DFT results

AsSCl (space group P6₃mc, #186) / rev-vdW-DF2 / mass per unit volume: 3.475 g cm⁻³ / mean NN distance: 2.564 Å / length of lattice vector a: 3.627 Å / cell length c: 11.95 Å / ⟨d⟩ from the S site to its 3 NNs: 2.494 Å
amorphous Al95Zr5 oxide / r2SCAN+rVV10 (remark: a learned potential made the glass) / dens.: 3.32 g cm⁻³
NiPd (space group P6̄m2, #187) / r²SCAN / mass per unit volume: 10.49 g cm⁻³ / decomposition energy ΔE_d (compound minus competing phases): 125 meV atom⁻¹ / cohesive energy: 4.27 eV atom⁻¹ / DOS at the Fermi level: 1.42 per eV per atom
(Ga₀.₆₂In₀.₃₈)₂O₃ glass / r2SCAN+rVV10 (remark: a learned potential made the glass) / dens.: 5.92 g cm⁻³